| formula | space group | theory | volume of the conventional unit cell (Z = 4) [Å³] | volume per atom [Å³] |
|---|---|---|---|---|
| magnesium oxide | Fm-3m | SCAN | 74.24 | 9.280 |